r²SCAN predicts that LiInP2O7 [P21] has a heat of formation of -2.37 eV atom⁻¹.

GGA-PBEsol gives tetragonal VSiSb [P4/nmm] a DOS near EF (about ±0.2 eV) of 0.251 states/eV per atom, a polycrystalline shear modulus in the Voigt-Reuss-Hill approximation of 115.4 GPa, a VRH Young's modulus of 272.3 GPa, an elastic tensor component C11 of 273.6 GPa, an elastic tensor component C12 of 95.61 GPa and an elastic tensor component C13 of 69.31 GPa.

HSE gives monoclinic Pb2MnUO6 [C2/m] a calculated Eg of 2.17 eV.

HSE gives interstitial Hf in HfO2 [P42/nmc] (remark: further charges may be stable) a (1+/0) charge transition level above the VBM of 4.79 eV and a (1+/0) charge transition level below the CBM of 1.58 eV.

PET-OMat-S (machine-learned potential) gives tetragonal TaV4Mo3 [P4/mmm] a volume of 14.8 Å³/atom.

WC predicts that orthorhombic Sc2AlN3 [Immm] has a calculated Eg of 0.41 eV.

r²SCAN predicts that olivine Mn2GeS4 (at a temperature of 600 K) has a κL along a of 0.93 W/m-K, a phonon thermal conductivity along b of 1.3 W/m-K and a κ_lat (c axis) of 1.7 W/m-K.

HSE gives monoclinic Ni2CoSe4 [Cm] a calculated Eg of 0.00 eV.

r²SCAN+rVV10 gives tetragonal PbSn3 [P-4m2] a magnetization M of 0.00 μB/atom.

r²SCAN gives orthorhombic RhZnGa [Pmmm] a per-atom electron population of the occupied Rh(4d) states of 8.6, a DOS-weighted average of E − EF over occupied Rh 4d states of -2.98 eV, a per-atom electron population of the occupied Zn(3d) states of 10, a DOS-weighted average of E − EF over occupied Zn 3d states of -7.39 eV, a per-atom electron population of the occupied Ga(4s) states of 1.2 and a DOS-weighted average of E − EF over occupied Ga 4s states of -7.05 eV.

HSE gives K6NbAs4 [P63mc] a size of the largest magnetic moment inside any arsenic atomic sphere of 0.16 μ_B and a size of the largest magnetic moment inside any niobium atomic sphere of 0.13 μ_B.

HSE predicts that CrV2O7 [Pa-3] has a calculated Eg of 1.94 eV.

r²SCAN+SOC predicts that orthorhombic LaNi4Cu [Cmmm] has a spin-only saturation magnetization μ₀M_s of 0.08 T.

r²SCAN with HSE06 band edges gives europium on the lithium site in monoclinic LiAuF4 [C2/c] (growth conditions most conducive to defect formation) a defect formation energy of the +2 charge state for EF at the valence band edge of -1.59 eV and a defect formation energy of the +1 charge state for EF at the valence band edge of 0.07 eV.

MACE-MPA-0 (machine-learned potential) gives orthorhombic RuIrNi2Al4 [Pmm2] a volume of 12.9 Å³/atom.

r²SCAN with HSE06's shift gives amorphous Ta69Si23Al8 oxide (remark: a learned potential made the glass) a calculated Tauc band gap of 4.847 eV and a refractive index at 633 nm of 1.903.

r²SCAN predicts that tetragonal IrGa3 [P42/mnm] has a per-atom electron population of the occupied Ir(5d) states of 8.0, an Ir 5d-band center vs. VBM (occupied states) of -3.99 eV, a per-atom electron population of the occupied Ga(4s) states of 1.1, a Ga 4s-band center vs. VBM (occupied states) of -7.00 eV, a per-atom electron population of the occupied Ga(4p) states of 2.0 and a Ga 4p-band center vs. VBM (occupied states) of -4.35 eV.

PET-OMat-S (machine-learned potential) gives rhombohedral CoIr3Sb4Te4 [R3] (biaxially strained by -1.2% in the (0001) plane) a strain energy Es of 4.801 meV per atom and a mean in-plane stress σ∥ (positive = tensile) of -2.945 GPa.

r²SCAN gives orthorhombic WMn2B4 [Immm] a (ρλ)_max (worst transport axis) of 14.6 ×10⁻¹⁶ Ω m² and a spin polarization of the current of -16 %.

r²SCAN gives Ba2CaSbO6 [R-3] a Ba 5d projected DOS at the Fermi level (states/eV per Ba atom) of 0.056, a Ca 3d projected DOS at the Fermi level (states/eV per Ca atom) of 0.017, a Sb 5s projected DOS at the Fermi level (states/eV per Sb atom) of 0.00, a Sb 5p projected DOS at the Fermi level (states/eV per Sb atom) of 0.008 and an O 2p projected DOS at the Fermi level (states/eV per O atom) of 0.87.

r²SCAN predicts that a tetragonal BePdSe2(1 1 4) slab [P-4m2] has a surface energy σ of 0.65 J/m^2.

r²SCAN predicts that BiTa7O19 [P-6c2] has a heat of formation of -2.95 eV atom⁻¹.

AM05 gives tetragonal Rb3K2AgO2Te [P-4m2] an electron band mass of 0.50 mₑ.

HSE predicts that rhombohedral TlRu(SO4)2 [R-3] has a size of the largest magnetic moment inside any ruthenium atomic sphere of 0.66 μ_B.